PBEsol gives Zn2Cd2S2TeSe in P4/mmm a unit cell volume of 165.2 Å³ and a number of atoms in the cell of 8. r²SCANh gives monoclinic strontium ferrate(VI) in P21/c a cell volume V of 337.7 Å³ and a number of atoms in the cell of 24. r2SCAN predicts that Ba5Ni in Cm has a cell volume V of 636.5 Å³ and a number of atoms in the cell of 12. r²SCAN+rVV10 gives Ba2InSbP in P21/m a volume of the conventional unit cell (10 atoms) of 363.2 Å³ and a volume per atom of 36.32 Å³. r2SCAN predicts that rhombohedral Ga2Al2N3P in R3m has a unit-cell volume (hexagonal axes, 24 atoms) of 308.1 Å³. r2SCAN predicts that trigonal K3Y(BO3)2 in P-3m1 has a unit-cell volume of 179.6 Å³ and a number of atoms in the cell of 12. LDA gives trigonal Hf6C in P-31m a conventional cell volume (7 atoms) of 131.8 Å³. rigid-ion Morse (force field) predicts that Ruddlesden-Popper barium orthostannate has a unit-cell volume (14 atoms) of 229.1 Å³. r²SCAN+rVV10 gives orthorhombic K2CaTe2 in Ibam a unit-cell volume of 841.0 Å³ and a number of atoms in the cell of 20. r2SCAN gives rhombohedral Hg2Be3SSe4 in R3m a cell volume (hexagonal axes) of 633.0 Å³ and a number of atoms in the cell of 30. vdW-DF2 predicts that tetragonal SnGe3Si6 in I-4m2 has a conventional cell volume of 483.3 Å³, a number of formula units Z of 2 and a volume per atom of 24.17 Å³. r²SCAN+rVV10 predicts that orthorhombic PbScInS4 in Pnma has a unit cell volume of 608.2 Å³, a number of formula units Z of 4 and a volume per atom of 21.72 Å³.